Simulation summary

With GGA-PBEsol, we obtain for Sc3CoC4 (Immm) a volume of the conventional unit cell of 173.1 Å³ and a number of atoms in the cell of 16.